Simulation summary

At the DFT (r2SCAN) level, Si vacancy in Si2N2O (Cmc21) (remark: a lower state of v_Si(+1) may be missing; v_Si can rearrange into a lower defect) shows a (0/+1) charge transition level above the VBM of 0.60 eV.

At the DD-RSH-CAM level, Cl on O's site in ZnRh2O4 (Fd-3m) shows a (0/+1) charge transition level above the VBM of 2.71 eV, a (0/+1) charge transition level below the CBM of 0.97 eV, a (−1/0) charge transition level above the VBM of 3.48 eV and a (−1/0) charge transition level below the CBM of 0.21 eV.

At the hybrid DFT (HSE06) level, B on Si's site next to Hf on Si's site in α-quartz SiO2 (P3221) (remark: the host may rearrange around B_Si–Hf_Si(+1)) shows a (0/+1) charge transition level above the VBM of 0.35 eV and a (0/+1) charge transition level below the CBM of 7.43 eV.

According to DD-RSH-CAM, F replacing Se (FSe) in TeSe2 (R-3m, rhombohedral) has a (0/+1) charge transition level above the VBM of 0.34 eV and a (0/+1) charge transition level below the CBM of 0.00 eV.

At the DFT (r2SCAN) level, Hf replacing Al adjacent to Si replacing Al (HfAl–SiAl) in theta-aluminum(III) oxide (C2/m, monoclinic) shows a (0/+2) charge transition level above the VBM of 4.04 eV, a (−1/0) charge transition level above the VBM of 5.19 eV and a (−2/−1) charge transition level above the VBM of 5.53 eV.

At the r2SCAN+rVV10 with HSE06 band edges level, a vacancy on the Cd sublattice (VCd) in CdSnAsP (I212121, orthorhombic) (remark: further charges may be stable) shows a (−2/0) charge transition level above the VBM of 0.33 eV and a (−2/0) charge transition level below the CBM of 0.41 eV.

According to r2SCAN with HSE06 band edges, Y replacing La (YLa) in hexagonal lanthanum sesquioxide (P-3m1, trigonal) (remark: further charges may be stable) has a (0/+2) charge transition level above the VBM of 0.81 eV and a (0/+2) charge transition level below the CBM of 4.47 eV.

At the r2SCAN with HSE06 band edges level, a Lu antisite on the Sr site (LuSr) in SrLuCuS3 (Cmcm, orthorhombic) shows a (0/+1) charge transition level above the VBM of 2.23 eV and a (0/+1) charge transition level below the CBM of 0.04 eV.

According to r2SCAN with HSE06 band edges, interstitial O in Mg6GeO8 (Fm-3m) has a (−2/−1) charge transition level above the VBM of 5.51 eV.

According to hybrid DFT (HSE06), a H interstitial (H_i) in BaCu6Ge2S8 (Pbcm, orthorhombic) has a (−1/+1) charge transition level above the VBM of 1.18 eV and a (−1/+1) charge transition level below the CBM of 0.91 eV.

According to hybrid DFT (HSE06), a substitutional Sb dopant (SbSi) in open-framework elemental silicon (Si24) (frac. coords [0, 0.24, 0.05], Wyckoff symbol 8f) has a (0/+1) charge transition level above the VBM of 1.00 eV and a (0/+1) charge transition level below the CBM of 0.03 eV. When Si (Fd-3m) is measured, the defect level above the valence band is 1.07 eV (for Sb, donor). When Si (diamond, Fd-3m) is measured, the defect level below the conduction band is 0.043 eV (for Sb, donor).

At the r2SCAN+rVV10 with HSE06 band edges level, a vacancy on the Au sublattice (VAu) in BaLaAuTeSe2 (Cmcm, orthorhombic) shows a (−1/0) charge transition level above the VBM of 0.03 eV and a (−1/0) charge transition level below the CBM of 1.74 eV.

According to hybrid DFT (HSE06), Mo replacing vanadium (Mo_V) in AlV3O9 (C2/c, monoclinic) (frac. coords [0.12, 0.1, 0.18], Wyckoff symbol 8f) (remark: further charges may be stable) has a (0/+1) charge transition level above the VBM of 3.03 eV and a (0/+1) charge transition level below the CBM of 0.87 eV.

At the DD-RSH-CAM level, O replacing P (OP) in CuPt-ordered Ga2AsP (R3m, rhombohedral) (remark: further charges may be stable) shows a (−1/+1) charge transition level above the VBM of 1.05 eV and a (−1/+1) charge transition level below the CBM of 0.87 eV.

At the hybrid DFT (HSE06) level, N on Ge's site in La2GeI2 (R-3m) shows a (0/+1) charge transition level above the VBM of 0.68 eV and a (0/+1) charge transition level below the CBM of 0.02 eV.

According to r2SCAN with HSE06 band edges, Cl on O's site in ScAlO3 perovskite (Pnma) (site 4c at 0.46 0.25 0.62) (remark: further charges may be stable) has a (0/+1) charge transition level above the VBM of 5.64 eV and a (0/+1) charge transition level below the CBM of 0.94 eV.

According to r2SCAN with HSE06 band edges, N replacing S (NS) in BiRhS (P213, cubic) has a (0/+1) charge transition level above the VBM of 0.40 eV, a (0/+1) charge transition level below the CBM of 0.54 eV, a (−1/0) charge transition level above the VBM of 0.47 eV and a (−1/0) charge transition level below the CBM of 0.47 eV.

According to r2SCAN with HSE06 band edges, a substitutional B dopant (BGe) in Ge (germanium) has a (−1/0) charge transition level above the VBM of 0.01 eV and a (−1/0) charge transition level below the CBM of 0.75 eV. Experiment gives Ge (Fd-3m) a defect level above the valence band of 0.01 eV (for B, acceptor ionization energy). Experiment gives Ge (diamond, Fd-3m) a defect level above the valence band of 0.01 eV (for B, acceptor).

At the PBE0 level, Hf replacing Si adjacent to O replacing N (HfSi–ON) in β-trisilicon tetranitride (remark: the host may rearrange around Hf_Si–O_N(-1)) shows a (−1/+1) charge transition level above the VBM of 4.19 eV and a (−3/−1) charge transition level above the VBM of 4.80 eV.

At the r2SCAN with HSE06 band edges level, Hf vacancy in CeHf3O8 (P1) (site 1a at 0.48 0.51 0.95) shows a (−4/−2) charge transition level above the VBM of 1.64 eV and a (−4/−2) charge transition level below the CBM of 2.02 eV.

At the hybrid DFT (HSE06) level, a native Sr interstitial (Sr_i) in SrSc2S4 (Pnma, orthorhombic) (remark: further charges may be stable) shows a (+1/+2) charge transition level above the VBM of 2.21 eV and a (+1/+2) charge transition level below the CBM of 0.12 eV.

At the r2SCAN with HSE06 band edges level, interstitial H in gamma-Ca2SiO4 (Pnma) shows a (−1/+1) charge transition level above the VBM of 3.73 eV and a (−1/+1) charge transition level below the CBM of 2.20 eV.

According to DD-RSH-CAM, Si replacing B (SiB) in CsNbB2O6 (Pmn21, orthorhombic) has a (0/+1) charge transition level above the VBM of 5.65 eV, a (0/+1) charge transition level below the CBM of 1.16 eV, a (−1/0) charge transition level above the VBM of 5.78 eV and a (−1/0) charge transition level below the CBM of 1.04 eV.

According to r2SCAN+rVV10 with HSE06 band edges, P replacing S (PS) in GaS (gallium monosulfide) (P-6m2, hexagonal) (crystallographic position 2i, (x, y, z) = (2/3, 1/3, 0.15)) has a (−1/0) charge transition level above the VBM of 0.53 eV and a (−1/0) charge transition level below the CBM of 1.87 eV.

At the r2SCAN with HSE06 band edges level, a Tm atom occupying an Ag lattice site in Ag2O3 (silver sesquioxide) (Fdd2, orthorhombic) (remark: 4f levels left out) shows a (+1/+2) charge transition level above the VBM of 0.74 eV, a (+1/+2) charge transition level below the CBM of 1.01 eV, a (0/+1) charge transition level above the VBM of 0.96 eV and a (0/+1) charge transition level below the CBM of 0.79 eV.

At the DFT (r2SCAN) level, Si replacing Hf adjacent to a vacancy on the Hf sublattice (SiHf–VHf) in HfO2 (hafnium(IV) oxide) (Pca21, orthorhombic) (remark: the host may rearrange around Si_Hf–v_Hf(0); the host may rearrange around Si_Hf–v_Hf(-2)) shows a (−2/0) charge transition level above the VBM of 0.94 eV.

According to hybrid DFT (HSE06), Al replacing Hf (AlHf) in HfS2 (hafnium(IV) sulfide) (Fd-3m, cubic) has a (−1/+1) charge transition level above the VBM of 0.46 eV and a (−1/+1) charge transition level below the CBM of 0.98 eV.

At the hybrid DFT (HSE06) level, a vacancy on the I sublattice (VI) in TaI2Cl2 (Immm, orthorhombic) (4j, frac. coords. 0.5 0 0.19) shows a (+1/+2) charge transition level above the VBM of 0.09 eV, a (+1/+2) charge transition level below the CBM of 1.91 eV, a (0/+1) charge transition level above the VBM of 1.70 eV and a (0/+1) charge transition level below the CBM of 0.30 eV.

At the hybrid DFT (HSE06) level, a H interstitial (H_i) in Cs5BiMo4O16 (C2/c, monoclinic) shows a (−1/+1) charge transition level above the VBM of 3.81 eV and a (−1/+1) charge transition level below the CBM of 1.06 eV.

According to r2SCAN with HSE06 band edges, Si replacing Ga (SiGa) in ZnGa2Se4 (zinc selenogallate) (P-42m, tetragonal) has a (0/+1) charge transition level above the VBM of 2.15 eV and a (0/+1) charge transition level below the CBM of 0.02 eV.

At the DD-RSH-CAM level, Te on As's site in TaRuAs (F-43m) shows a (0/+1) charge transition level above the VBM of 1.12 eV and a (0/+1) charge transition level below the CBM of 0.00 eV.

According to DD-RSH-CAM, a vacancy on the Mg sublattice (VMg) in Mg2Si2As3P (C2, monoclinic) (remark: further charges may be stable) has a (+1/+2) charge transition level above the VBM of 0.23 eV, a (+1/+2) charge transition level below the CBM of 1.73 eV, a (0/+1) charge transition level above the VBM of 0.35 eV, a (0/+1) charge transition level below the CBM of 1.61 eV, a (−1/0) charge transition level above the VBM of 0.47 eV and a (−1/0) charge transition level below the CBM of 1.50 eV.